Bi₂GePo₄ (R3̄m, no. 166)
functional: r2SCAN+rVV10
layer electron affinity: 4.16 eV
layer thickness between outermost nuclei: 11.34 Å
layer strain when freed: -0.8 %
layer spacing in the crystal: 14.00 Å
shortest contact between layers: 3.75 Å

a-CaO-Al₂O₃-SiO₂ (molar ratio 43.1:19.8:37.1)
functional: r2SCAN+rVV10
remark: a learned potential made the glass
harmonic heat capacity (500 K): 0.930 J/(g K)
harmonic heat capacity (600 K): 0.976 J/(g K)